DFT results

Sr3CaAg8 intermetallic (Cm) was studied in DFT (r2SCAN), where its formation energy equals -0.28 eV per atom.